Calculated properties

Tl4InCl5 (I4, #79) was studied in r2SCAN+rVV10, where its energy above hull (E_hull) equals 43 meV/atom, its cohesive energy (E_coh) equals 3.00 eV atom⁻¹, its mass density equals 5.97 g/cm3 and its ΔH_f (incl. SOC) equals -1.066 eV atom⁻¹.

Within r2SCAN+rVV10, Nb3SeBr6Cl (P3m1, #156) is found to have a layer-to-layer distance in the crystal of 6.44 Å and a minimum interatomic separation between neighbouring layers of 3.56 Å.

Within GGA-PBEsol, SrHfPb2O6 (P4mm, #99) is found to have a CBM effective mass of 0.25 m₀.

Within r2SCAN+rVV10, the (100) surface of Be3TeS2 (Cmc21) is found to have a specific surface energy of 0.61 J m⁻².

A vacancy of Si next to interstitial H in zinc-blende SiGe (F-43m) (an ordered alloy) was studied in HSE (remark: shallow levels aren't counted), where its maximum stable defect charge q equals 1 e and its lowest stable charge state q_min equals -3 e.

Within r²SCAN, SrAg8Zn4 (I4/mmm, #139) is found to have a ħω_p (intraband, unscreened) of 6.26 eV, a ħω of the lowest plasmon of 7.59 eV, a −Re(ε)/Im(ε) at a wavelength of 633 nm of 1.7, a solar absorptance of an opaque sample of 19 %, a visible light transmittance of a 10 nm film of 33 % and a bandwidth of hyperbolic dispersion of 0.00 eV.

Within DFT-LDA, Fe4IrCoSi2 (P-4m2, #115) (remark: doubtful: it includes the strain energy of another functional's geometry) is found to have a heat of formation of -0.37 eV atom⁻¹.

Y2ZnGa3 (Pmm2, #25) was studied in r²SCAN, where its imaginary dielectric function ε_2 (interband only) at 0.5 eV equals 54, its imaginary dielectric function ε_2 (interband only) at 0.75 eV equals 15, its imaginary dielectric function ε_2 (interband only) at 1 eV equals 11, its imaginary dielectric function ε_2 (interband only) at 1.25 eV equals 14, its imaginary dielectric function ε_2 (interband only) at 1.5 eV equals 21 and its imaginary dielectric function ε_2 (interband only) at 2 eV equals 13.

BaCaMn2O5 (P4/mmm, #123) was studied in r2SCAN+U, where its phonon cutoff frequency equals 728 1/cm, its frequency of the highest longitudinal optical (LO) mode at the Γ point equals 697 1/cm, its average phonon frequency ⟨ω⟩ equals 316 1/cm, its θ_D (from mean phonon frequency) equals 607 K, its largest phonon DOS gap equals 0 1/cm and its ZPVE equals 58.9 meV/atom.

C42H22N8O2 (C2, #5) was studied in r2SCAN+rVV10, where its CBM effective mass equals 3.10 m₀.

Within r2SCAN with HSE06 band edges, tin-site antimony (Sb_{Sn}) in Mg2SnSiP4 (I-4, #82) is found to have a ZPL energy for hole capture by the 0 charge state of 1.69 eV, a relaxation energy E_rel (hole capture, initial charge 0) of 0.26 eV, a mean phonon energy ħω for hole capture at q = 0 of 36 meV, a HR factor S, lower limit (h⁺ capture, charge state 0) of 7.3, a classical barrier ΔE_b for non-radiative hole capture in the 0 charge state of 1.94 eV and a peak photon energy emitted if hole capture by the 0 charge state is radiative of 1.43 eV.

Within r2SCAN+rVV10, Cs3BaSr2Br9 (P-3m1, #164) is found to have a heat of formation of -2.25 eV atom⁻¹.

Cs2ThSnS4 (P2/m, #10) was studied in GGA-PBEsol, where its static relative permittivity equals 24.8.

YMg2Fe9 (R-3m, #166) was studied in r²SCAN, where its max. atomic moment equals 2.77 μB, its μ_0M equals 1.46 T, its spin polarization ratio at the Fermi energy (absolute value) equals 61 % and its energy of the lowest non-ferromagnetic order relative to the ferromagnetic state equals 15 meV per magnetic atom.

N-type conduction in MgAlON (Pca21, #29) was studied in r2SCAN + SOC, where its max. power factor/τ (T = 300 K) equals 2.4 ×10¹⁰ W/(m K² s), its max. power factor/τ (T = 600 K) equals 6.6 ×10¹⁰ W/(m K² s) and its max. power factor/τ (T = 900 K) equals 12 ×10¹⁰ W/(m K² s).

LiInWF6 (C2/c) was studied in r2SCAN+U (remark: Some of its fitted couplings may be false, so none of these values can be relied on), where its site-averaged W spin moment (incl. induced contributions) equals 2 μB.